We ran r2SCAN on Hf3BSe2 [No. 194] and found that its minimum over directions of the r2SCAN phonon-limited resistivity ρ at 300 K is 15.78 uOhm cm, its ratio of the largest to the smallest principal resistivity calculated with r2SCAN is 4.77, its r2SCAN electron-phonon resistivity at 77 K in the Ziman approximation is 3.05 uOhm cm, its phonon-limited temperature coefficient of resistivity α (r2SCAN, 300 K) is 0.399 % per K, its electron momentum relaxation time at 300 K (Drude model) is 17.2 fs and its plasma energy ħω_p (r2SCAN) is 3.65 eV.
We ran r2SCAN on nickel beryllium silicide (Ni2Be3Si) [No. 166] and found that its minimum over directions of the r2SCAN phonon-limited resistivity ρ at 300 K is 9.59 uOhm cm, its ratio of the largest to the smallest principal resistivity calculated with r2SCAN is 1.82, its r2SCAN electron-phonon resistivity at 77 K in the Ziman approximation is 0.91 uOhm cm, its phonon-limited temperature coefficient of resistivity α (300 K) is 0.447 % per K, its electron transport lifetime τ_tr at 300 K (Drude model, r2SCAN) is 13.9 fs and its plasma energy ħω_p (r2SCAN) is 5.58 eV.